DFT results

triclinic Y2In2Se3S3 (No. 1) by BEEF-vdW -> cell volume V 268.1 Å³, number of atoms in the cell 10